First-principles data

compound, space group, method, result
Pt4S7Te, R3m, DFT (PBEsol), unit-cell volume (hexagonal axes) 771.5 Å³; number of formula units Z 3; volume per atom 21.43 Å³
Ca4AgAu2Bi, "R-3m, no. 166", DFT (PBEsol), "volume of the conventional unit cell (hexagonal axes, 24 atoms) 604.9 Å³; volume per atom 25.20 Å³"